Simulation summary

LuNbAl4 (F-43m) by rev-vdW-DF2 => lowest zone-center optical phonon frequency (negative if imaginary) 124.4 cm-1
CaPdZnGa2 (I-4m2) by PET-OMat-S (machine-learned potential) => lowest zone-center optical phonon frequency (negative if imaginary) 36.98 cm-1